compound	symmetry	functional	largest B–ligand distance in the first coordination shell [Å]
orthorhombic Al₃B₅N₈	Pmm2, no. 25	rev-vdW-DF2	1.635
CrB-type niobium monoboride	Cmcm, no. 63	GGA-PBEsol	1.877